With r2SCAN meta-GGA, we obtain for Ti2FeCo (P4/mmm) a highest NQR line (Co) of 1.22 MHz.